With r2SCAN meta-GGA, we obtain for HfWMn₂ (P4/mmm, No. 123) a colour CIELAB (L*) of 81, a colour CIELAB (a*) of 0.00, a colour CIELAB (b*) of -2 and a colour CIELAB (C*) of 2.

Calculations on ScMn2Si2 (I4/mmm) with r2SCAN meta-GGA yield a resistivity times mean free path along worst axis of 18.4 ×10⁻¹⁶ Ω m².

Calculations on Ca₃Cu₂O₅ (Immm, No. 71) with r2SCAN+U yield a net moment of 0.00 μB per atom.

With rVV10, we obtain for ZnYAl₄ (Immm, No. 71) a density of states within about 0.2 eV of the Fermi level of 0.347 states/eV per atom.

Calculations on Zr₄RhSi (P4/mcc, No. 124) with r2SCAN meta-GGA yield a nearest neighbours (Rh–Rh) of 2.71 Å, a nearest neighbours (Si–Si) of 2.71 Å and a nearest neighbours (Zr–Rh) of 2.82 Å.

Calculations on Mg(VO)₂(PO₄)₂ (C2, No. 5) with r2SCAN+U yield an effective density of valence states at 300 K of 1.8e+20 per cm³, a distance to the next valence band of its spin of 0.10 eV and a distance to the valence top of the other spin of 1.34 eV.

Calculations on pyrite-type PdAs₂ with r2SCAN meta-GGA yield a bulk modulus of 122 GPa.

With r2SCAN meta-GGA, we obtain for MgPt₂Si (Cmcm, No. 63) a states at the Fermi level per eV per atom of its element (Pt 5d) of 0.14 and a states at the Fermi level per eV per atom of its element (Si 3p) of 0.25.

Calculations on SmBS₃ (Pna2₁, No. 33) with HSE06 hybrid DFT (remark: 4f levels left out) yield a calculated band gap of 3.32 eV.

With r2SCAN+rVV10, we obtain for Bi₁₂AlO₂₀ (I23, No. 197) a volume of 15.3 Å³ per atom.

Calculations on CaNb₂O₆ (C2/m, No. 12) ((001)-plane biaxial strain: +0.5%) with BEEF-vdW yield a calculated smallest direct gap of 3.762 eV.

With r2SCAN+rVV10, we obtain for C13H14BrNO3 (C2) a mean electron mass of 3.40 electron masses.